Q: What does r²SCAN give for orthorhombic Ca3Au (Pnma, #62)?
A: The ΔEf is -0.50 eV atom⁻¹.

Task: estimate the r²SCAN result for a thin (10-10)-oriented layer of Hf2Mn3Fe (around 12 Å in thickness, indices relative to the ordered structure's axes, outermost Mn exchanged for Co) (remark: doubtful).
Answer: vacuum work function 3.65 eV

Q: What does r2SCAN shifted to the HSE06 gap give for monoclinic TlBa2BiO6 (C2/m, #12)?
A: The calculated E_onset − Eg is 0.62 eV, the direct optical absorption onset E_onset at 10 μm⁻¹ is 1.54 eV, the direct absorption coefficient at 589 nm is 14 per μm and the limiting efficiency of a 0.5-micrometre-thick solar cell based on the direct absorption spectrum is 11.3 %.

Q: What does r2SCAN+U give for orthorhombic RbU3O9 (Cmmm, #65)?
A: The number of 4p electrons per rubidium atom in filled states is 6.0, the centre of gravity of the occupied Rb 4p states with respect to the top of the valence band is -10.61 eV, the number of 6d electrons per uranium atom in filled states is 1.6, the centre of gravity of the occupied U 6d states with respect to the top of the valence band is -3.99 eV, the number of 5f electrons per uranium atom in filled states is 2.4 and the centre of gravity of the occupied U 5f states with respect to the top of the valence band is -2.47 eV.

Task: estimate the r2SCAN+rVV10 result for K2(O2)Cl2 (P-3m1).
Answer: ΔEf -1.50 eV atom⁻¹

Task: estimate the HSE06 + spin-orbit coupling result for holes in monoclinic K2B2S7 (C2/c, #15).
Answer: thermoelectric power at 600 K and a carrier density of 1e+18 cm⁻³ 721 μV/K, thermoelectric power at 600 K and a carrier density of 1e+19 cm⁻³ 523 μV/K, thermoelectric power at 600 K and a carrier density of 1e+20 cm⁻³ 326 μV/K and thermoelectric power at 600 K and a carrier density of 1e+21 cm⁻³ 145 μV/K

Q: What does r²SCAN give for Li2PaPuO6 (R-3)?
A: The 300 K effective density of valence-band states NV is 3e+20 cm^-3, the VB1–VB2 splitting in the spin channel of the VBM is 0.00 eV and the energy separation between the spin-up and spin-down valence-band maxima is 0.76 eV.

Q: What does r²SCAN give for Heusler LiAg2Sn?
A: The electronic DOS at the Fermi energy is 0.23 per eV per atom.